DFT-r2SCAN predicts that barium tin tetrafluoride [Amm2] has an effective mass of electrons of 0.59 m₀.
r²SCAN+U gives CaNi2TeO6 [R3] an effective mass of electrons of 0.48 m₀.
AM05 gives tetragonal BaO2 [I4/mmm] an effective mass of electrons of 0.55 m₀.
DFT-r2SCAN gives Zn₂TiPbO₆ [R3] an effective mass of electrons of 0.44 m₀.